Calculated properties

Task: estimate the DFT-LDA result for RuPt7 (space group Fm-3m).
Answer: unit cell volume 465.6 Å³ and number of atoms in the cell 32

Q: What does r2SCAN meta-GGA give for orthorhombic CrW2N3 (space group Cmcm)?
A: The conventional cell volume is 245.0 Å³ and the number of atoms in the cell is 24.

Q: What does DFT (PBEsol) give for Fr3KBr2Cl2 (space group Cmmm)?
A: The unit-cell volume (Z = 2) is 689.4 Å³.

Task: estimate the HSE06 hybrid DFT result for rhombohedral BaCd(CO3)2 (space group R-3c).
Answer: unit-cell volume (hexagonal axes) 840.0 Å³ and number of formula units Z 6

Task: estimate the r2SCAN meta-GGA result for tetragonal ScTiSn (space group P4/nmm).
Answer: unit cell volume 129.7 Å³, number of formula units Z 2 and volume per atom 21.62 Å³

Task: estimate the PET-OMAD-S+D3(BJ) (machine-learned potential) result for SbH4I (space group P4/nmm).
Answer: volume of the unit cell (12 atoms) 182.3 Å³ and volume per atom 15.19 Å³

Q: What does r2SCAN meta-GGA give for tetragonal NaMg2CdIn2 (space group P4/mmm)?
A: The conventional cell volume is 139.1 Å³ and the number of atoms in the cell is 6.

Task: estimate the vdW-DF-C09 result for trigonal Ge2SbGaSe5 (space group P3m1).
Answer: volume of the conventional unit cell (9 atoms) 212.2 Å³ and volume per atom 23.58 Å³